Calculated properties

| Compound | Space group | Method | m.p. (universal ML force field) [K] | Melting enthalpy ΔHm from a foundation-model potential [kJ/mol] | Solid-to-liquid volume change predicted by a foundation-model potential [%] | observed |
|---|---|---|---|---|---|---|
| ZrCu₂P₂ | P3̄m1 | PET-MAD, by thermodynamic integration | 1753 | 123.0 | 3.4 | - |
| lithium yttrium tetrafluoride (LiYF4) | I4₁/a | PET-MAD, by thermodynamic integration | 1068 | 64.8 | 5.6 | melting point = 825 °C (tetragonal) |
| sodium yttrium tetrafluoride (NaYF4) | P3 | PET-MAD, by thermodynamic integration | 1039 | 58.8 | 16.6 | - |
| Zr5CuSn3 | P63/mcm | PET-OMAD, by thermodynamic integration | 2057 | 323.1 | 6.2 | - |
| rhombohedral lanthanum aluminium oxide (LaAlO3) | R3̄c | PET-MAD, by thermodynamic integration | 2059 | 100.0 | 30.7 | melting point = 2100 °C, or 2373 K (single crystal) |
| Na₂MgF₄ | Pbam | PET-MAD, by thermodynamic integration | 972 | 74.9 | 11.5 | - |
| TaNiB | Cmcm | PET-OMat, by thermodynamic integration | 1966 | 105.0 | 5.4 | - |
| Zr5Ga3Ge | P63/mcm | PET-OMAD, by thermodynamic integration | 1641 | 154.8 | 2.5 | - |
| HfZr₅Rh₃ | Fmmm | PET-MAD, by thermodynamic integration | 1032 | 76.5 | 1.3 | - |
| tau-Ti₃Ni₂₀B₆ | - | PET-OMat, by thermodynamic integration | 1482 | 626 | 4.9 | - |